Computed values

compound & symmetry & system & functional & result \\
\hline
Sc$_4$ZrTiO$_2$ & P$\bar{3}$m1 & 2 + 2 superlattice & r2SCAN meta-GGA & density 4.346 g/cm^3; mean nearest-neighbor separation 2.464 Å; a-axis lattice constant 3.162 Å; unit cell dimension c 30.97 Å; average bond length from Zr to its 12 closest atoms 3.198 Å; average bond length from Ti to its 12 closest atoms 3.098 Å \\
CdZn$_2$Se$_3$ & Cc & - & r2SCAN+rVV10 & percent a-axis strain at 1% volumetric strain 0.34; percent change in lattice parameter b per 1% change in volume 0.32; percentage lattice strain Δc/c at 1% volume dilatation 0.35 \\
Zr$_2$Ti$_2$MoC$_4$ & Cm & -4.5% biaxial strain in the (001) plane & r2SCAN meta-GGA & calculated VBM–CBM gap 0.0 eV \\
ScMg$_2$Ag$_3$ & P4/mmm & - & r2SCAN meta-GGA & absorption cross section per unit volume of a small sphere in water from 400 to 700 nm 25 μm²/μm³; absorption cross section per unit volume of a small sphere in water from 700 to 1350 nm 4.3 μm²/μm³ \\